DFT results

## YNiGa2Al2 (Cmcm)
DFT-r2SCAN results
gallium 4p occupation number per atom: 2.1
occupied Ga 4p band centre relative to E$_{F}$: -3.40 eV
aluminum 3p occupation number per atom: 2.2
occupied Al 3p band centre relative to E$_{F}$: -3.70 eV

## ScRhO$_{3}$ (P2$_{1}$/c)
DFT-r2SCAN results
scandium 3d occupation number per atom: 1.2
occupied Sc 3d band centre relative to the VBM: -4.37 eV
rhodium 4d occupation number per atom: 7.3
occupied Rh 4d band centre relative to the VBM: -2.63 eV
oxygen 2p occupation number per atom: 4.9
occupied O 2p band centre relative to the VBM: -4.29 eV

## AgSbSO$_{2}$F$_{6}$ (P2$_{1}$/c)
DFT-r2SCAN results
sulfur 3p occupation number per atom: 2.2
occupied S 3p band centre relative to the VBM: -5.57 eV
oxygen 2p occupation number per atom: 4.7
occupied O 2p band centre relative to the VBM: -3.89 eV
fluorine 2p occupation number per atom: 5.6
occupied F 2p band centre relative to the VBM: -4.09 eV

## ordered Mg$_{0.75}$Hg$_{0.25}$Po (P$\bar{4}$3m)
r2SCAN+rVV10 results
mercury 5d occupation number per atom: 10
occupied Hg 5d band centre relative to the VBM: -6.41 eV
polonium 6p occupation number per atom: 5.2
occupied Po 6p band centre relative to the VBM: -1.63 eV